First-principles data

[HSE06] hexagonal PtSrO3 (space group P6322): unit-cell volume (Z = 2) = 153.6 Å³
[PBE] CaRhBeSi2 (space group P4/nmm): unit-cell volume = 159.4 Å³, number of formula units Z = 2, volume per atom = 15.94 Å³
[PET-OMat-S (machine-learned potential)] trigonal AuNiBa6 (space group P-31c): unit-cell volume = 814.0 Å³, number of formula units Z = 2
[PET-OMat-S (machine-learned potential)] Y4Co2NiGa (space group Pmm2): unit-cell volume = 167.6 Å³, number of formula units Z = 1
[PBE] fcc Ni: unit-cell volume (4 atoms) = 43.63 Å³
[r2SCAN] orthorhombic CoTmSi3 (space group Cmmm): unit-cell volume (20 atoms) = 316.4 Å³
[PBEsol] hexagonal ordered Ba0.25Sr0.75S (space group P63/mmc): unit-cell volume = 446.3 Å³, number of atoms in the cell = 16
[PET-OMAD-S (machine-learned potential)] orthorhombic ZnMgP2C2 (space group Pmm2): unit-cell volume = 98.86 Å³, number of formula units Z = 1, volume per atom = 16.48 Å³
[r2SCAN+rVV10] tetragonal Fe2LaSrO5 (space group P4/mmm): unit-cell volume (Z = 1) = 115.8 Å³
[LDA] NbAgNi4 (space group F-43m): unit-cell volume (24 atoms) = 285.4 Å³, volume per atom = 11.89 Å³
[PET-OMat-S (machine-learned potential)] orthorhombic ordered Sr0.5Ca0.5Ag (space group Amm2): unit-cell volume = 238.7 Å³, number of atoms in the cell = 8
[r2SCAN] tetragonal Ga2Ge2Se (space group I41/amd): unit-cell volume (20 atoms) = 474.4 Å³